First-principles data

Calculations on the (11-20) surface of InAl3P2Sb2 in R3m (8.4 Å film) with GGA-PBEsol yield a surface ionization energy of 5.1 eV.
With r2SCAN+rVV10, we obtain for the (100) surface plane of Ba2Si5N8 in Pmn21, #31 a surface ionization energy of 5.1 eV.